Calculated properties

[r2SCAN] CuRhSnS4 in Imma: unit cell volume = 522.8 Å³, number of atoms in the cell = 28